Computed values

According to r2SCAN with HSE06's shift, SiLaAlON glass (24.4 at.% Si, 9.2 at.% La, 6.4 at.% Al, 35.4 at.% O and 24.6 at.% N) (remark: a learned potential made the glass) has a refractive index at 633 nm of 1.900.